Compound  Space group  Case  Method  Remark  Result
Hg(NO3)I  Pnma  (013) surface, ending in half a plane of I over half a plane of O, half a plane of O, half a plane of N, half a plane of O, half a plane of Hg, half a plane of Hg, half a plane of O, half a plane of N, half a plane of O, half a plane of O, half a plane of I and I  r²SCAN+rVV10  -  energy of occupied surface states above the valence band maximum 0.54 eV; half the trace of the surface stress tensor (tensile positive) -0.1 N/m
Ba2CaSi4B2O14  I-42m  (101) surface, ending in SiO over O  DFT (r2SCAN)  -  energy of occupied surface states above the valence band maximum 1.43 eV; unoccupied surface-state position below the conduction band edge 1.27 eV; half the trace of the surface stress tensor (tensile positive) 0.7 N/m
Fe₂GeO₅  No. 2  (011) slab, outermost layer O, subsurface O and Fe  r²SCAN+U  -  energy of occupied surface states above the valence band maximum 0.65 eV; unoccupied surface-state position below the conduction band edge 0.11 eV; half the trace of the surface stress tensor (tensile positive) -0.1 N/m
Sn₆SiO₈  No. 216  (110) slab, outermost layer 2 Sn, subsurface O  DFT (r2SCAN)  -  energy of occupied surface states above the valence band maximum 0.17 eV; half the trace of the surface stress tensor (tensile positive) -0.9 N/m
α-magnesium sulphate  -  (110) slab, outermost layer a half-occupied layer of Mg, subsurface O  DFT (r2SCAN)  -  energy of occupied surface states above the valence band maximum 0.40 eV; unoccupied surface-state position below the conduction band edge 0.14 eV; half the trace of the surface stress tensor (tensile positive) -1.7 N/m
K₆Pb₂O₅  No. 2  (122̄) slab, outermost layer O, subsurface K₆Pb₂O₄  DFT (r2SCAN)  -  energy of occupied surface states above the valence band maximum 0.81 eV; unoccupied surface-state position below the conduction band edge 1.21 eV; half the trace of the surface stress tensor (tensile positive) 0.4 N/m
KPr(SO₄)₂  No. 2  (010) slab, outermost layer O, subsurface O and K  DFT (r2SCAN)  4f levels left out  energy of occupied surface states above the valence band maximum 0.17 eV; half the trace of the surface stress tensor (tensile positive) 1.1 N/m